Computed values

formula & space group & case & theory & remark & result \\
\hline
CaPd3V4O12 & Im-3 & - & r2SCAN & - & local magnetic moment on Pd 0.06 Bohr magnetons; local magnetic moment on V 0.88 Bohr magnetons; local magnetic moment on O -0.06 Bohr magnetons \\
CsF5Ti & #71 & - & HSE06 & - & theoretical minimum vertical gap between the valence and conduction bands 6.45 eV; theoretical band gap including spin-orbit coupling 6.45 eV \\
As2ScSi2Zr & #99 & - & LDA & without LO-TO splitting & top zone-centre optical mode 304 cm^-1 \\
Ni2In-type FeGeNi & - & - & r2SCAN & metallic, and in good metals electrons carry most of the heat & B/G 3.26; longitudinal sound velocity v_L 5.30 km s⁻¹; speed of sound (transverse waves) 2.47 km s⁻¹; Debye sound velocity v_D 2.78 km s⁻¹; Debye characteristic temperature 361 K; κ_ph,min 1.1 W/(m K) \\
Ge2RhTi2 & #12 & - & r2SCAN & - & volume 15.8 Å³ per atom \\
FeIr2W & #139 & - & r2SCAN & metallic, and in good metals electrons carry most of the heat & B/G 1.97; longitudinal sound velocity v_L 5.30 km s⁻¹; speed of sound (transverse waves) 2.92 km s⁻¹; Debye sound velocity v_D 3.25 km s⁻¹; Debye characteristic temperature 401 K; κ_ph,min 1.1 W/(m K) \\
Ba2Nb2O7 & C2/m & - & HSE06 & - & electronic dielectric constant 2.98; refractive index (RI) 1.73; linear birefringence 0.026; below-bandgap Fresnel reflectance 0.071; optical polarizability 21.3 Å³ per formula unit \\
CuNaSTe2Zr & #12 & - & r2SCAN & - & density of states at the Fermi level 0.11 per eV per atom \\
MgMnCl4 & R-3m & - & r²SCAN+U+rVV10 & - & absolute value of the nuclear quadrupole coupling constant of manganese 4.49 MHz; highest nuclear quadrupole resonance frequency of manganese 1.35 MHz \\
Ca5N8Pu3 & #166 & - & r2SCAN & - & saturation magnetization 0.49 T; spin polarisation at the Fermi level 100 % \\
O3SnTl2 & #62 & - & r²SCANh & - & ΔE_f -1.27 eV per atom \\
calcium gallium sulfide (CaGa2S4) & #70 & gallium-site nickel (Ni(Ga)), Wyck. 32h, x/a = 0.12, y/b = 0.26, z/c = 0.75 & r²SCAN with HSE06 band edges & - & number of unpaired electrons (q = +1) 0.00; number of unpaired electrons (q = -1) 2; number of unpaired electrons (q = -2) 1 \\
Ag5MnSe5 & #12 & - & r2SCAN & - & volume 21.6 Å³ per atom \\
BaCuLaTe3 & #62 & - & r2SCAN & - & elastic shear modulus 19 GPa; E 47 GPa \\
Mn2S3 & R-3 & - & r2SCAN & - & bulk modulus K 50 GPa \\
Ga3Nb5 & #140 & (110) face, a half-occupied layer of Ga termination above 2 Nb & r2SCAN & - & surface formation energy 2.40 J m-2 \\
Au2Cu3Zn8 & #65 & - & r2SCAN & - & unscreened Drude ħω_p 6.92 eV; minimum unscreened ħω_p over polarizations 6.70 eV; energy of the lowest plasmon mode 10.41 eV; plasmonic quality factor −ε_1/ε_2 at 633 nm 2.1; solar energy absorption of an opaque layer 18 %; T_lum (film thickness 10 nm) 30 % \\
CoMn2NbO6 & #1 & - & PBEsol & - & magnetic moment 0.20 μB/atom \\
ordered Sn0.125Ge0.875 & #215 & In in dilute solid solution & r2SCAN & it replaces Ge & solution enthalpy at the solid solubility limit 0.32 eV; change in volume on solute incorporation 10.7 Å³ per solute atom \\
Au2BiCu2 & #127 & - & r2SCAN & - & n(Bi 6p) per atom summed over filled states 3.3; Bi 6p-band center vs. E_F (occupied states) -3.95 eV \\
Ni5Si & C2/m & - & r2SCAN & - & bulk modulus K 229 GPa \\
AlZn5 & #12 & - & r2SCAN & - & color coordinate L* 93; CIELAB a* 6; b* (CIELAB color) 6; C*_ab 8 \\
K3(B12H12)I & R-3m & - & r2SCAN & - & frequency of the most intense Raman mode 2606 cm^-1; area % of the strongest Raman peak 28; scattering efficiency of the strongest Raman line 230 ×10⁻⁹ per cm per sr; Raman efficiency (total) 820 ×10⁻⁹ per cm per sr; ⟨ε_∞⟩ 2.92 \\
C30H26F8S2 & #2 & - & r²SCAN+rVV10 & - & density of states effective mass for electrons 5.8 m_0; N_C (300 K) 3.5e+20 cm⁻³; energy distance from the lowest conduction band to the next 1.25 eV; hole effective mass m_h* 3.4 m_0; valence band DOS mass 3.6 m_0; 300 K effective density of valence-band states N_V 1.7e+20 cm⁻³ \\
CsSrMnS4 & P21/m & - & r²SCAN+rVV10 & - & E_hull 91 meV atom⁻¹; crystal binding energy relative to isolated atoms 3.98 eV per atom; theoretical density 3.50 g cm⁻³ \\
Br2CHfTi & #156 & - & HSE06 & - & theoretical VBM–CBM gap 0.00 eV \\
Na3AlSb2 & Ibam & - & r²SCAN+rVV10 & - & electron band mass 0.55 m_0 \\
Cu2NiSr & #166 & - & r2SCAN & - & optical dielectric constant (real part, 633 nm) -4.0; imaginary part of the dielectric function at 633 nm 14 \\
Al12Co2Ni & #12 & - & PBEsol & - & theoretical density 3.726 g cm⁻³; average nearest-neighbor distance ⟨d_NN⟩ 2.459 Å; lattice constant a 7.570 Å; unit cell dimension b 11.02 Å; lattice parameter c 5.345 Å; lattice angle β of the conventional cell 90.56 ° \\
AgZn2GaS4 & I-4 & - & r²SCAN+rVV10 & - & ΔE_f -0.78 eV per atom \\
amorphous germanium-tellurium-selenium (13 at.% Ge, 25 at.% Te and 62 at.% Se) & - & - & r²SCAN+rVV10 & a learned potential made the glass; this method failed its lab check; its conductivities tend to be low & 100 K thermal conductivity by the Allen-Feldman (AF) method 0.123 W/(m K); 150 K thermal conductivity by the Allen-Feldman (AF) method 0.127 W/(m K); 200 K thermal conductivity by the Allen-Feldman (AF) method 0.129 W/(m K); 250 K thermal conductivity by the Allen-Feldman (AF) method 0.130 W/(m K); 400 K thermal conductivity by the Allen-Feldman (AF) method 0.131 W/(m K); 500 K thermal conductivity by the Allen-Feldman (AF) method 0.132 W/(m K) \\
Pd2SeBr2 & I41/amd & - & r²SCAN+rVV10 & - & average QTAIM charge of Pd 0.36 e; average QTAIM charge of Se -0.16 e; average QTAIM charge of Br -0.27 e \\